First-principles data

At the HISS level, zinc aluminum selenide (ZnAl2Se4) in No. 111 shows a unit cell volume of 166.0 Å³, a number of formula units Z of 1 and a volume per atom of 23.72 Å³.
At the r2SCAN level, K3PtH6 in P-3m1 shows a unit cell volume of 210.0 Å³, a number of atoms in the cell of 10 and a volume per atom of 21.00 Å³.
At the r²SCAN+D3(BJ) level, ZrTiSe4 in No. 10 shows a unit cell volume of 142.0 Å³, a number of formula units Z of 1 and a volume per atom of 23.67 Å³.
According to PBEsol, Pb2AsI in R-3m has a unit cell volume (hexagonal axes) of 382.3 Å³ and a number of formula units Z of 3.
According to PBEsol, Nb2Cr2C3 in No. 12 has a unit cell volume (Z = 2) of 150.1 Å³ and a volume per atom of 10.72 Å³.
At the r²SCAN+rVV10 level, CsScBrCl2 in No. 63 shows a unit cell volume (Z = 4) of 584.0 Å³.
According to r2SCAN, Nb16InPbSi6C8 in No. 187 has a unit cell volume (Z = 1) of 463.7 Å³.
According to PBEsol, trizirconium tetranitride (Zr3N4) in No. 166 has a unit cell volume (hexagonal axes) of 252.8 Å³ and a number of atoms in the cell of 21.
At the PBEsol level, MgAs2O6 in No. 162 shows a unit cell volume (9 atoms) of 91.84 Å³.
According to PET-MAD-S 1.6 (machine-learned potential), Ti3Cu2Ga in No. 123 has a unit cell volume of 86.55 Å³ and a number of formula units Z of 1.
At the r2SCAN level, molybdic anhydride (MoO3) in No. 197 shows a unit cell volume of 428.2 Å³ and a number of formula units Z of 8.
According to r²SCAN+U, CuV2O6 in P-1 has a unit cell volume of 109.5 Å³, a number of formula units Z of 1 and a volume per atom of 12.17 Å³.
At the PET-MAD-S 1.6 (machine-learned potential) level, Ta4WC5 in No. 166 shows a unit cell volume (hexagonal axes) of 328.1 Å³, a number of atoms in the cell of 30 and a volume per atom of 10.94 Å³.
According to MACE-MPA-0 (machine-learned potential), pentacopper silicide (Cu5Si) in No. 155 has a unit cell volume (hexagonal axes) of 215.2 Å³ and a number of atoms in the cell of 18.
At the r2SCAN level, Y5IrIn2 in Pnma shows a unit cell volume (32 atoms) of 873.0 Å³.
According to r2SCAN, NaMgAlF6 in P-6c2 has a unit cell volume of 217.6 Å³, a number of atoms in the cell of 18 and a volume per atom of 12.09 Å³.
According to r2SCAN, AgBiHf2O6 in No. 31 has a unit cell volume (20 atoms) of 261.6 Å³.
According to N12, Ni6AlAs in No. 123 has a unit cell volume of 87.26 Å³ and a number of formula units Z of 1.
At the PET-MAD-S 1.6+D3(BJ) (machine-learned potential) level, CHN in No. 107 shows a unit cell volume of 81.14 Å³ and a number of formula units Z of 2.
According to PBE, CsTaN2 in No. 62 has a unit cell volume (Z = 4) of 350.4 Å³.
At the r2SCAN level, MnFe3N4 in No. 38 shows a unit cell volume (Z = 2) of 149.8 Å³.
According to r2SCAN, hexagonal Ni2In has a unit cell volume (Z = 2) of 81.62 Å³.
At the r²SCAN+rVV10 level, SmAg(C2O4)(SO4)·2H2O in No. 14 shows a unit cell volume (76 atoms) of 791.2 Å³ and a volume per atom of 10.41 Å³.
At the revPBE level, LaAlO3 in P3m1 (remark: doubtful: it relaxed to a cell whose proportions differ from the given one's by over 8%) shows a unit cell volume (5 atoms) of 72.57 Å³ and a volume per atom of 14.51 Å³.